Task: estimate the DFT (r2SCAN) result for Ga3NP2 [#156].
Answer: formation energy from the elements -0.33 eV/atom

Task: estimate the DFT (r2SCAN) result for Tl2PbZnF6 [#148].
Answer: E above hull 34 meV per atom, crystal binding energy relative to isolated atoms 3.66 eV/atom, density ρ 7.71 g/cm^3 and formation energy with SOC -2.212 eV/atom

Q: What does DFT (r2SCAN) give for K3PtO2 [Pnnm]?
A: The magnetic moment per atom is 0.00 μB per atom.

Q: What does DFT (r2SCAN) give for the 193Ir Mössbauer spectrum of Sc3IrIn3Sn2 [P-62m]?
A: The Ir Mössbauer isomer shift with respect to iridium metal is 0.35 mm/s.